DFT results

- Ag2CuSn (#123): DFT-r2SCAN unit-cell volume (4 atoms) 69.28 Å³
- MnNiV2O6 (#2): PBE+U cell volume (20 atoms) 204.0 Å³
- MgZrPdAl (#216): DFT-r2SCAN conventional cell volume 286.1 Å³, number of atoms in the cell 16
- GeSiSb2 (#160): DFT (LDA) cell volume V (hexagonal axes) 367.1 Å³, number of formula units Z 3, volume per atom 30.59 Å³
- Cs2RbNbOF5 (#107): DFT-PBEsol unit cell volume 408.7 Å³, number of formula units Z 2
- Ba2PdO4 (Cmmm): DFT (LDA) cell volume V 257.8 Å³, number of formula units Z 2, volume per atom 18.41 Å³
- rock-salt TiC (Fm-3m): TM volume of the conventional unit cell 80.79 Å³, number of formula units Z 4
- Zr2SiC (P63/mmc): r2SCAN+SOC conventional cell volume 129.7 Å³, number of formula units Z 2, volume per atom 16.21 Å³
- Ca2FeN2 (#12): DFT-HSE06 (remark: not the ground state; doubtful) unit cell volume (Z = 4) 314.2 Å³
- CuAu-I Ga0.5Al0.5As: RPBE+D3 unit cell volume (4 atoms) 93.70 Å³, volume per atom 23.42 Å³
- HfSi4CGe4 (#160): DFT-PBEsol cell volume V (hexagonal axes, Z = 3) 562.6 Å³
- CaPtO3 (#63): revPBE+D3 unit cell volume 229.2 Å³, number of atoms in the cell 20
- Ba2Sr2ZrW3O6N6 (#5): r2SCAN+rVV10 unit cell volume (Z = 2) 536.8 Å³
- Cs2AgPdBr5 (P4/mmm): r2SCAN+rVV10 unit-cell volume (9 atoms) 300.9 Å³, volume per atom 33.43 Å³
- Ge2In2STe4 (Cm): DFT-PBEsol cell volume V (18 atoms) 489.9 Å³
- Ba2Tb2Co4O11 (#3): r2SCAN+U unit cell volume 455.6 Å³, number of formula units Z 2
- GdScO3 (#62): PBE0 unit cell volume (20 atoms) 250.0 Å³
- LaIn5 (#71): DFT-r2SCAN volume of the conventional unit cell 320.8 Å³, number of formula units Z 2
- CaAg4SnTe4 (#99): HSEsol unit cell volume (Z = 1) 256.2 Å³
- cubic KMnF3: DFT-PBE volume of the conventional unit cell (Z = 1) 76.66 Å³, volume per atom 15.33 Å³
- ScIn6GaO12 (#146): DFT-PBEsol conventional cell volume (hexagonal axes, 60 atoms) 734.2 Å³
- Fr2MnI2Cl4 (I4/mmm): HISS cell volume V 632.6 Å³, number of atoms in the cell 18
- InGa5N5As (P3m1): rev-vdW-DF2 conventional cell volume 168.1 Å³, number of formula units Z 1
- Ta3AlC (#63): DFT-r2SCAN unit cell volume (Z = 4) 295.4 Å³, volume per atom 14.77 Å³
- V3Pt5 (#38): DFT-PBEsol unit-cell volume 225.5 Å³, number of atoms in the cell 16
- Se3I2Br2 (#2): r2SCAN+rVV10 conventional cell volume 487.3 Å³, number of atoms in the cell 14
- A15 Mo3Ga: DFT-r2SCAN conventional cell volume (8 atoms) 120.5 Å³, volume per atom 15.06 Å³
- rhombohedral TiF3 (#167): revPBE volume of the unit cell (hexagonal axes, 24 atoms) 377.8 Å³
- sillenite Bi25FeO40 (#195): r2SCAN+U volume of the conventional unit cell 1078 Å³, number of formula units Z 1, volume per atom 16.33 Å³
- BaMg2N2 (#164): DFT-r2SCAN unit-cell volume (5 atoms) 78.55 Å³
- Cd2SnSeTe2 (#71): PET-OMat-S (machine-learned potential) conventional cell volume (12 atoms) 339.5 Å³
- ZrRu2Sn (#225): DFT-PBEsol unit-cell volume 261.0 Å³, number of atoms in the cell 16